Computed values

DFT (r2SCAN) predicts that La5Y2In4 (P2/m, no. 10) has a DOS at EF of 0.82 per eV per atom.

DFT (r2SCAN) predicts that Ta5FeRu4 (P4/mmm, no. 123) has a DOS at EF of 0.56 per eV per atom.